With r²SCAN, we obtain for Nb3TcCo2 (Fmm2) a unit-cell volume of 353.5 Å³ and a number of formula units Z of 4.